Formula  Space group  Case  Method  Remark  Magnetic moment [μB/atom]
LaAcCuO4  I4mm  -  r2SCAN+U  -  0.00
La2MgCoZn  P4/mmm  -  r²SCAN  -  0.00
MnCoPtAl  F-43m  -  r²SCAN  -  1.25
Mn3Cr3W2O16  P1  -  r2SCAN+U  -  0.79
HfTi2Cr2N5  R3m  +2.4% biaxial (0001) strain at constant perpendicular cell length  LDA  -  0.53
RaGdCuS3  Cmcm  -  r²SCAN  -  0.00
Fe3Al2Si4  Cmcm  -  vdW-DF3-opt2  -  0.00
BiSc6Se5  C2/m  -  r²SCAN  -  0.00
PdAsO4  Cm  -  r²SCAN  -  0.00
Ta4FeRh  P4/mcc  -  r²SCAN  -  0.13
NaCu2SiS2F3  P2  -  HSE06  -  0.00
Ce2Re2Si2C  C2/m  -  r²SCAN  -  0.00
Ce2ZrGeN5  Cmc21  -  r²SCAN  -  0.02
Ba5Nb2O9(O2)  C2/c  -  r²SCAN  -  0.00
KAcCoO4  P21/m  -  r2SCAN+U  -  0.00
Sr2CaAlO4F  Ima2  -  HSEsol  -  0.00
MnZn6Ga6  C2/m  -  v2-sregTM  -  0.21
InS (indium(II) sulfide)  I4/mmm  -  r2SCAN+rVV10  -  0.00
La2FePdGe4  Amm2  magnetic ordering: ferromagnetic  LAK  -  0.32
MnVO4  Cmcm  -  r²SCAN  -  0.00
Co3AlNi4  P2/m  -  r²SCAN  -  0.90
Pt5SbTe2  I4/mmm  -  r2SCAN+D4  -  0.00
NdScSe3  Pnma  -  r2SCAN+rVV10  4f moments left out  0.00
cubic K2NiFe(CN)6  -  -  r²SCAN  -  0.12
Sr4InO5  I4  -  r²SCAN  -  0.00
Ag2NbO3  R-3  -  r2SCAN+rVV10  -  0.00
Li3InO3  R-3c  -  r2SCAN+rVV10  -  0.00
Pu3BrCl7  P3m1  -  r2SCAN+rVV10  -  1.45
Li3Ta3OS2F12  Cmcm  -  r2SCANh  -  0.00
Mg4ReRu3B16  Pm  -  r2SCAN+rVV10  -  0.00
Eu3In2O7  Cmc21  -  r²SCAN  -  1.58
CsBaNpO4  I4mm  -  r2SCAN+U  -  0.29